Calculations on half-Heusler TiIrSb (F-43m) with r2SCAN yield a unit cell volume (12 atoms) of 231.4 Å³.
With r²SCAN+U, we obtain for Li2Ni2MoO5 (P-1) a unit cell volume of 186.2 Å³ and a number of atoms in the cell of 20.
With PBEsol, we obtain for LiSbTe2 (P-421m) a unit cell volume (8 atoms) of 230.7 Å³.
Calculations on zincblende MgTe with HSE06 yield a unit cell volume of 270.5 Å³ and a number of formula units Z of 4.
Calculations on TaNbMo2 (P4/mmm) with SevenNet-l3i5 (machine-learned potential) yield a unit cell volume of 68.01 Å³ and a number of formula units Z of 1.
With r²SCAN+rVV10, we obtain for Al2TiS4 (Cmcm) a unit cell volume (Z = 16) of 2014 Å³.
With r²SCAN+U, we obtain for Ba5Mn3O12 (R-3m) a unit cell volume (hexagonal axes, Z = 3) of 922.8 Å³.
Calculations on As2Cl5 (P-1) with rev-vdW-DF2 yield a unit cell volume of 855.1 Å³ and a number of formula units Z of 4.
Calculations on Y4N2STe2 (C2/m) with r2SCAN yield a unit cell volume of 437.1 Å³ and a number of formula units Z of 2.
Calculations on La2MnIr3Ge4 (P-4m2) with r2SCAN yield a unit cell volume (10 atoms) of 190.0 Å³.
Calculations on Ca4BiSe2Cl (I4/mmm) with SCAN+rVV10 yield a unit cell volume of 442.3 Å³, a number of formula units Z of 2 and a volume per atom of 27.64 Å³.
With r²SCAN+rVV10, we obtain for C3H4N6O (P21/c) a unit cell volume of 530.9 Å³, a number of atoms in the cell of 56 and a volume per atom of 9.480 Å³.